* orthorhombic Ga₄La₂Pt₅ (Fmmm, No. 69): DFT (r2SCAN) field gradient Vzz (La) -6.30 ×10²¹ V/m², quadrupole coupling size (La) 31.4 MHz, highest NQR line (La) 6.71 MHz, field gradient Vzz (Ga) -9.14 ×10²¹ V/m², field gradient's asymmetry (Ga) 0.42
* R-3c GaBO3(10-11) on P42/mnm ZnF2(100): r2SCAN+rVV10 with HSE06 band edges valence offset (film less substrate) 0.59 eV, conduction offset (film less substrate) 0.75 eV